- tetragonal Pd8Au (I4/mmm): r2SCAN meta-GGA log-log slope of magnetic moment versus volume 1.95, bulk modulus under hydrostatic loading 179 GPa
- tetragonal Ti4TaCo5 (P4/mmm): r2SCAN meta-GGA log-log slope of magnetic moment versus volume 1.74, bulk modulus under hydrostatic loading 170 GPa
- tetragonal Ca5CuIn4 (P4/mmm): r2SCAN meta-GGA free-carrier plasma energy without interband screening 5.72 eV, smallest principal value of unscreened ħω_p 5.25 eV, position of the lowest plasmon resonance 10.65 eV, Q_LSP (−ε′/ε″) at 633 nm 0.78, solar absorptance of an opaque sample 32 %, visible light transmittance of a 10 nm film 41 %
- trigonal MnNiSb2 (P-3m1): r2SCAN meta-GGA interband contribution to ε2 at 3 eV 13, interband contribution to ε2 at 5 eV 8.5
- half-Heusler MgNiBi (F-43m), (110) surface, no spin: r2SCAN meta-GGA E_surf 0.93 J m-2
- rhombohedral NbV2W2 (R-3m): r2SCAN meta-GGA Vzz at the Nb nucleus 0.46 ×10²¹ V/m², (Vxx − Vyy)/Vzz at the Nb site 0.00, absolute value of eQV_zz/h at the niobium nucleus 3.57 MHz, highest ν_NQR(Nb) 0.596 MHz, Vzz at the V nucleus 0.83 ×10²¹ V/m², (Vxx − Vyy)/Vzz at the V site 0.00
- monoclinic Ba2PtCu (P21/m): r2SCAN meta-GGA number of electrons in occupied 5p states per Ba atom 6.0, centre of gravity of the occupied Ba 5p states with respect to the Fermi energy -14.18 eV, number of electrons in occupied 5d states per Pt atom 9.5, centre of gravity of the occupied Pt 5d states with respect to the Fermi energy -2.94 eV, number of electrons in occupied 3d states per Cu atom 9.9, centre of gravity of the occupied Cu 3d states with respect to the Fermi energy -2.79 eV
- I4/mmm Ca2ZnN2(110)/Pmc21 AlGaN2(010) [wurtzite (10-10)]: r2SCAN+rVV10 with HSE06 band edges VBM of Ca2ZnN2 relative to AlGaN2 0.40 eV, CBM of Ca2ZnN2 relative to AlGaN2 -2.39 eV
- HgAsOSe (C2): r2SCAN meta-GGA (remark: doubtful: it relaxed to a cell whose proportions differ from the given one's by over 8%) hole effective mass mh* harmonically averaged over directions 1.267 m₀
- monoclinic CsSbCl6 (cesium hexachloroantimonate(V)) (C2/c): r2SCAN+rVV10 mean Bader basin volume V_Bader of Cs 36.4 Å^3, mean Bader basin volume V_Bader of Sb 12.2 Å^3, mean Bader basin volume V_Bader of Cl 30.5 Å^3
- Nb(110) on a tetragonal zirconia-type HfO2(101) substrate: r2SCAN+rVV10 with HSE06 band edges n-type Schottky barrier height 1.88 eV
- D019 Co3Pt (P63/mmc): r2SCAN+DMFT at 600 K with a fixed double counting, paramagnetic DMFT bandgap Eg in the PM phase 0.0 eV, largest persistent on-site moment along one axis in the paramagnetic DMFT solution 0.84 μ_B
- orthorhombic BaAg2P4 (011) (Fddd): r2SCAN+rVV10 E_surf 0.75 J m-2
- orthorhombic V2Ga3Si (Fdd2): SevenNet-0 (machine-learned potential) cell volume per atom 15.7 Å^3/atom
- tetragonal Zn10Si9P16Te4 (I-4): r2SCANh high-frequency dielectric constant 9.21, minimum optical phonon frequency at q = 0 71 cm^-1, top of the phonon spectrum at Γ with the LO–TO correction applied 505 cm^-1
- monoclinic TaTe4 (tantalum tetratelluride) (C2/c): GGA-PBEsol unit-cell parameter a 9.202 Å, length of lattice vector b 9.221 Å, cell length c 6.779 Å